Task: estimate the DFT (LDA) result for Au10SnGe (space group P-1) (remark: doubtful: it includes the strain energy of another functional's geometry).
Answer: mixing energy relative to Au₅Ge and Au₅Sn in the C2/m structure -0.481 meV atom⁻¹